First-principles data

With r²SCAN, we obtain for Pd₂CuTe₄ in C2/m an interband ε2 (3 eV) of 5.1 and an interband ε2 (5 eV) of 5.9.
Calculations on Tl₂ScYSe₄ in P2/m with r²SCAN (remark: doubtful) yield a mean electron mass of 0.86 electron masses.